When Fe6TlGe (P4/mmm) is calculated with DFT (r2SCAN), the mass density is 9.564 g/cm^3, the average nearest-neighbour interatomic distance is 2.592 angstrom, the cell length a is 3.810 angstrom, the c-axis lattice parameter is 7.319 angstrom and the ⟨d_NN⟩ (Tl site, 12-fold coordination) is 2.717 angstrom. When the Mg_In defect in InLaSrO4 (Pca21) (defect formation energy minimized over growth conditions) is calculated with r2SCAN with HSE06 band edges (remark: further charges may be stable), the formation energy at the VBM for charge state +1 is 1.24 eV and the formation energy at the VBM for charge state -1 is 2.00 eV. When Y2LaAs3 (Immm) is calculated with r2SCAN+rVV10, the ρλ product along the least favorable axis is 156 ×10⁻¹⁶ Ω m². When the V_O defect in ZnCa2O3 (Cmc21) (Wyckoff position 4a (0, 0.37, 0.05)) is calculated with r2SCAN with HSE06 band edges (remark: further charges may be stable), the FWHM at 300 K of the luminescence from hole capture by a centre of charge +1 is 0.65 eV. We ran diffusion Monte Carlo on cohesion (with LDA's fixed nodes) on Sr(OH)Cl (P63mc) and found that its cohesive energy E_coh from diffusion quantum Monte Carlo is 4.41 eV/atom. When IrNb5 (Cmmm) is calculated with SevenNet-l3i5 (machine-learned potential) (remark: without LO-TO splitting), the maximum zone-center phonon frequency (no LO-TO splitting) is 196 cm^-1. We ran DFT (r2SCAN) on the (10-11) surface of Sc3PbN2 (P63/mmc) and found that its surface energy σ is 1.40 J/m². When C15H26Br2N2Zn (P1) is calculated with r2SCAN+rVV10, the convex hull distance ΔE_hull is 91 meV atom⁻¹, the cohesive energy of the solid is 4.35 eV/atom and the mass density is 1.88 g/cm^3.